First-principles data

MACE-MPA-0 (machine-learned potential) run on Ni₆GeSi (P4/mmm, no. 123) finished: unit cell volume = 88.78 Å³, number of formula units Z = 1